Computed values

Formula & Space group & Functional & Remark & Volume [Å³/atom] \\
\hline
HfMo$_2$VO$_8$ & C222, #21 & r2SCAN & not the ground state & 12.6 \\